Computed values

When rhombohedral Ta2Mo2O11 (space group R-3m, rhombohedral) is calculated with the RPA on a reaction (on r2SCAN's orbitals, with some energies from r2SCAN+rVV10) (remark: from its rivals), the mean voltage with Li down to 0.05 V by the RPA is 1.47 V.

When triclinic Y6OsI10 (space group P-1, triclinic) is calculated with HSE06, the calculated least direct gap is 0.75 eV, the calculated band gap with spin-orbit coupling is 0.66 eV and the calculated least direct gap with spin-orbit coupling is 0.73 eV.

We ran r2SCAN+rVV10 on BaSe(100) with a WN(10-10) overlayer (remark: this method failed a lab check: work of separation) and found that its work of separation is 0.664 J/m².

We ran r2SCAN on AgAuAl2 (space group Pm) (3 + 3 superlattice) and found that its density of states within about 0.4 eV of the Fermi level is 0.207 states/eV per atom.

When orthorhombic AgMgSnSe4 (space group Imma, orthorhombic) is calculated with r2SCAN+rVV10, the permittivity at 633 nm (ε1) is 3.5 and the permittivity at 633 nm (ε2) is 3.5.

When tetragonal Zn4SSe2Te (space group P-4m2, tetragonal) is calculated with PBEsol (remark: doubtful), the static dielectric constant is 10.6.

When orthorhombic copper cadmium germanium sulfide (space group Pmn2_1, orthorhombic) (12 GPa) is calculated with HSE06, the onset of strong absorption (10 per μm) is 3.720 eV, the reflectance at 589 nm is 20.21 %, the refractive index at 589 nm is 2.634, the extinction coefficient at 589 nm is 0.000, the refractive index at 193 nm is 2.593 and the extinction coefficient at 193 nm is 1.491.

We ran r2SCAN on cubic MgTiCoNi (space group F-43m, cubic) and found that its mean Bader basin volume (Mg) is 5.0 Å³, its mean Bader basin volume (Ti) is 10.5 Å³, its mean Bader basin volume (Co) is 18.7 Å³ and its mean Bader basin volume (Ni) is 19.2 Å³.

We ran r2SCAN on orthorhombic CuCrSnSe4 (space group Imma, orthorhombic) and found that its net magnetic moment is 0.00 μB per atom.

When the (010) facet of monoclinic Ba2SrAl2As4 (space group C2/m, monoclinic) (film 6.2 angstroms in thickness) is calculated with r2SCAN+D3(BJ) (remark: doubtful: it includes the strain energy of another functional's geometry), the surface energy is 1.03 J/m².

When cubic cesium dodecaborate (space group Fm-3, cubic) is calculated with r2SCAN, the mean phonon frequency (Cs) is 54 cm-1, the mean phonon frequency (B) is 719 cm-1 and the mean phonon frequency (H) is 1372 cm-1.

We ran r2SCAN with HSE06 band edges on a Zn(Sc) center in orthorhombic scandium(III) sulfide (space group Fddd, orthorhombic) (16g position, fractional coordinates 0.12, 0.12, 0.04, growth environment where the defect forms most readily) (remark: further charges may be stable) and found that its formation energy with Fermi level in mid gap is 1.16 eV.

When orthorhombic Ru3Ir4Co (space group Amm2, orthorhombic) (ε_[100] = +3%, uniaxial) is calculated with MACE-MPA-0 (machine-learned potential), the energy relative to the unstrained cell is 16.08 meV/atom and the uniaxial stress, positive in tension is 12.39 GPa.

We ran r2SCAN on orthorhombic MgPdAl2 (space group Cmcm, orthorhombic) and found that its width of hyperbolic range is 0.00 eV and its mean interband ε2 from 800 to 2500 nm is 37.

When amorphous As15Se85 is calculated with r2SCAN+rVV10 (remark: a learned potential made the glass), the density is 4.25 g/cm³.

When MgFeCrO4 (space group Imma) is calculated with r2SCAN+U, the energy above hull is 21 meV/atom and the density is 4.39 g/cm³.